Crystal; Symmetry; Theory; avg. Bader vol. (Ti) [Å3]; avg. Bader vol. (Sn) [Å3]; avg. Bader vol. (Se) [Å3]
TiSnSe₂; P6₃/mmc, #194; r2SCAN meta-GGA; 10.2; 30.7; 27.4